When MgCrV(PO₄)₂(OH)₂ (P1̄) is calculated with r2SCAN+U, the electric field gradient (EFG) Vzz at hydrogen nuclei is 3.60 ×10²¹ V/m², the EFG asymmetry (H) is 0.07, the abs(CQ) for H is 0.249 MHz, the maximum hydrogen nuclear quadrupole resonance (NQR) frequency is 0.191 MHz, the electric field gradient (EFG) Vzz at phosphorus nuclei is -2.11 ×10²¹ V/m² and the EFG asymmetry (P) is 0.36.
We ran r2SCAN meta-GGA on HfRu₅Ga₄ (P4/mmm) and found that its electric field gradient (EFG) Vzz at hafnium nuclei is 4.99 ×10²¹ V/m², its EFG asymmetry (Hf) is 0.00, its abs(CQ) for Hf is 407 MHz and its maximum hafnium nuclear quadrupole resonance (NQR) frequency is 87.2 MHz.
We ran r2SCAN meta-GGA on V5Mo4Zn (P4/mmm) and found that its electric field gradient (EFG) Vzz at zinc nuclei is -2.46 ×10²¹ V/m², its EFG asymmetry (Zn) is 0.00, its abs(CQ) for Zn is 7.26 MHz and its maximum zinc nuclear quadrupole resonance (NQR) frequency is 2.18 MHz.
When Na₂CoU₂(C₂O₄)₆·4H₂O (P1̄) is calculated with r2SCAN+U, the electric field gradient (EFG) Vzz at sodium nuclei is 1.07 ×10²¹ V/m², the EFG asymmetry (Na) is 0.71, the abs(CQ) for Na is 2.68 MHz, the maximum sodium nuclear quadrupole resonance (NQR) frequency is 1.45 MHz, the electric field gradient (EFG) Vzz at cobalt nuclei is -10.6 ×10²¹ V/m² and the EFG asymmetry (Co) is 0.95.
When SrB12Cl12 (P31c) is calculated with r2SCAN meta-GGA, the electric field gradient (EFG) Vzz at strontium nuclei is -1.39 ×10²¹ V/m², the EFG asymmetry (Sr) is 0.00, the abs(CQ) for Sr is 10.2 MHz and the maximum strontium nuclear quadrupole resonance (NQR) frequency is 1.71 MHz.
When FrRbAu4P2 (I-4m2) is calculated with r2SCAN+rVV10, the electric field gradient (EFG) Vzz at francium nuclei is 19.4 ×10²¹ V/m², the EFG asymmetry (Fr) is 0.00, the electric field gradient (EFG) Vzz at rubidium nuclei is 3.74 ×10²¹ V/m², the EFG asymmetry (Rb) is 0.00, the abs(CQ) for Rb is 12.1 MHz and the maximum rubidium nuclear quadrupole resonance (NQR) frequency is 6.03 MHz.
We ran r2SCAN meta-GGA on SrCa₂LaIn₄ (R3̄m) and found that its electric field gradient (EFG) Vzz at strontium nuclei is 1.00 ×10²¹ V/m², its EFG asymmetry (Sr) is 0.00, its abs(CQ) for Sr is 7.35 MHz, its maximum strontium nuclear quadrupole resonance (NQR) frequency is 1.22 MHz, its electric field gradient (EFG) Vzz at calcium nuclei is 0.23 ×10²¹ V/m² and its EFG asymmetry (Ca) is 0.00.
When Pt2TaAl (P4/mmm) is calculated with r2SCAN meta-GGA, the electric field gradient (EFG) Vzz at tantalum nuclei is 5.82 ×10²¹ V/m², the EFG asymmetry (Ta) is 0.00, the abs(CQ) for Ta is 446 MHz, the electric field gradient (EFG) Vzz at aluminum nuclei is 0.10 ×10²¹ V/m² and the EFG asymmetry (Al) is 0.00.
We ran r2SCAN+rVV10 on Mg7InBi6 (R3) and found that its electric field gradient (EFG) Vzz at indium nuclei is 1.46 ×10²¹ V/m², its EFG asymmetry (In) is 0.00, its abs(CQ) for In is 27.2 MHz and its maximum indium nuclear quadrupole resonance (NQR) frequency is 4.53 MHz.
When Hf₄TaN₄ (I4/m) is calculated with r2SCAN meta-GGA, the electric field gradient (EFG) Vzz at hafnium nuclei is 4.94 ×10²¹ V/m², the EFG asymmetry (Hf) is 0.55, the abs(CQ) for Hf is 403 MHz, the maximum hafnium nuclear quadrupole resonance (NQR) frequency is 83.5 MHz, the electric field gradient (EFG) Vzz at tantalum nuclei is -6.81 ×10²¹ V/m² and the EFG asymmetry (Ta) is 0.00.
When Ba₂USe₂S₂ (I4/mmm) is calculated with r2SCAN+rVV10, the electric field gradient (EFG) Vzz at sulfur nuclei is -3.11 ×10²¹ V/m², the EFG asymmetry (S) is 0.52, the abs(CQ) for S is 5.22 MHz and the maximum sulfur nuclear quadrupole resonance (NQR) frequency is 2.73 MHz.
When Sr(ClO₃)₂ (strontium chlorate) (Fdd2) is calculated with r2SCAN meta-GGA, the electric field gradient (EFG) Vzz at strontium nuclei is 3.10 ×10²¹ V/m², the EFG asymmetry (Sr) is 0.27, the abs(CQ) for Sr is 22.8 MHz, the maximum strontium nuclear quadrupole resonance (NQR) frequency is 3.78 MHz, the electric field gradient (EFG) Vzz at chlorine nuclei is -29.0 ×10²¹ V/m² and the EFG asymmetry (Cl) is 0.03.